First-principles data

Sr2IrPtN2 (space group Pmmm) | MACE-MPA-0 (machine-learned potential) | cell volume V (Z = 1) 113.9 Å³ | volume per atom 18.98 Å³
YNi<sub>2</sub>B<sub>2</sub>C (yttrium nickel borocarbide) (space group I4/mmm) | HSE06+D3 | cell volume V 123.6 Å³ | number of formula units Z 2 | volume per atom 10.30 Å³
Ba<sub>3</sub>InO (space group Pm-3m) | LDA+U | cell volume V (5 atoms) 152.7 Å³
Mn<sub>5</sub>Pb<sub>3</sub>S<sub>8</sub> (space group P3m1) | DFT-PBEsol (remark: not the ground state) | cell volume V (Z = 1) 396.3 Å³